We ran r²SCAN on α-bismuth tetratitanate (T/K = 300) and found that its 3rd-order/2nd-order force ratio in percent for thermal displacements with classical statistics is 14, its 4ph percentage of the scattering rate of heat-carrying modes is 10 and its 100 × κC/(κP + κC) is 36.
When a nearest-neighbor V_As–C_As pair in cubic boron arsenide is calculated with HSE06 (remark: C_As–v_As(-1) can rearrange into a lower defect; shallow levels aren't counted), the lower limit of the stable charge-state range is -1 e.
We ran r2SCAN+rVV10 with HSE06 band edges on F_O in alpha-molybdenum trioxide [Pnma] (Wyckoff position 4c at (0.09, 0.25, 0.52), chemical potentials set by the host's decomposition phases) (remark: further charges may be stable) and found that its defect formation energy E^f for a mid-gap Fermi level is -0.35 eV.
When SmIO5 [C2/c] is calculated with HSE06 (remark: 4f levels left out), the calculated Eg^dir is 3.34 eV.
When ScHfNb2C4 [R3m] is calculated with r²SCAN, the bulk modulus B0 is 252 GPa.
We ran PBEsol on ZnSiO3 [Pm-3m] and found that its ΔEf is -1.8 eV/atom. When ZnSiO3 (phase not stated) is measured, the formation enthalpy is -294.6 kcal/mol (298 K).
We ran r2SCAN+rVV10 on Ag2GaAsSe4 [I-4] and found that its E_hull is 126 meV atom⁻¹, its cohesive energy (E_coh) is 3.11 eV/atom and its ρ_calc is 5.39 g/cc.
We ran r²SCAN on CoNi2Zn8 [Immm] and found that its Vzz(Co) is -7.64 ×10²¹ V/m², its quadrupole asymmetry parameter for cobalt is 0.14, its Co NQCC (absolute value) is 77.6 MHz, its highest zero-field quadrupole resonance frequency of the Co nuclei is 16.6 MHz, its Vzz(Ni) is 1.09 ×10²¹ V/m² and its quadrupole asymmetry parameter for nickel is 0.08.
We ran r²SCAN on CaNi4P3 [P4/mmm] and found that its calculated bandgap is 0.0 eV.
We ran HSE06 on MgGa2Al4SiN8 [Pm] and found that its calculated bandgap is 4.4 eV.
When Ca2Ge(PO4)2·2H2O [P-1] is calculated with r²SCAN, the me* (4° from [100]) is 1.0 m_e, the me* (12° from [111]) is 2.2 m_e and the me* (8° from [01−1]) is 7.2 m_e.
We ran r2SCAN+U on Ba3NpPu2O9 [P-3m1] and found that its ΔEf is -3.4 eV/atom.